Calculated properties

The (100) face of Cs2MgI4 (I4/mmm) (t_film = 11.6 Å) was studied in HSE06, where its mean NN distance equals 3.163 angstrom, its film thickness t from the outermost nuclear positions equals 9.550 angstrom and its separation of the closest pair of atoms equals 2.827 angstrom.

Within HSE06, the (100) surface of LiCaBi (Pnma) (15.4 Å film) is found to have a mean NN distance of 2.913 angstrom, a film thickness t from the outermost nuclear positions of 17.38 angstrom and a separation of the closest pair of atoms of 2.674 angstrom.

FePt4Pd (P4/mmm) (spiral magnetic structure, 120° turn angle) was studied in PBEsol, where its mean NN distance equals 2.674 angstrom.

Within PBEsol, a (110)-oriented slab of WRu2Si (roughly 8 angstroms thick, using the ordered phase's crystallographic axes, outermost ruthenium atoms replaced by cobalt) is found to have a mean NN distance of 2.409 angstrom, a thickness t measured between outermost atomic centres of 6.233 angstrom and a shortest interatomic distance between a substituted site and the remainder of the film of 2.240 angstrom.